DFT results

Within r²SCAN, Sc2Y2C in No. 164 is found to have a density of 3.92 g/cm³.
Ti13Fe3 in Amm2 was studied in PBEsol, where its density equals 5.487 g/cm³.
Nb15SnBa24O64 in No. 160 was studied in r²SCAN, where its density equals 5.33 g/cm³, its energy above competing phases equals 50 meV/atom, its cohesive energy equals 6.26 eV/atom and its states at Fermi level equals 0.18 per eV per atom.
Zn2CaP2 in No. 164 was studied in LAK, where its density equals 3.95 g/cm³ and its energy above competing phases equals -109 meV/atom.
In2SiO5 in P-1 was studied in r²SCAN, where its density equals 5.71 g/cm³, its energy above competing phases equals 29 meV/atom and its cohesive energy equals 5.23 eV/atom.
OsZrP in No. 189 was studied in r²SCAN, where its density equals 11.3 g/cm³.
Within r²SCAN+rVV10, HgNa2O2 in No. 139 is found to have a density of 6.19 g/cm³, an energy above competing phases of -146 meV/atom and a cohesive energy of 2.97 eV/atom.
Within PBEsol, Hg2ZnSTe2 in No. 156 is found to have a density of 7.123 g/cm³, a mean distance to the nearest neighbour of 2.626 Å, a lattice constant a of 4.337 Å, a lattice constant c of 10.79 Å and a mean distance from the Zn site to its 4 nearest neighbours of 2.573 Å.